DFT results

formula & symmetry & method & result \\
\hline
Cd2MgZn3O6 & Cm & MACE-MPA-0 (machine-learned potential) & unit-cell volume 327.9 Å³; number of formula units Z 2 \\
AlCu$_2$Ni & Cmmm & GGA-PBE & unit-cell volume (Z = 2) 98.30 Å³; volume per atom 12.29 Å³ \\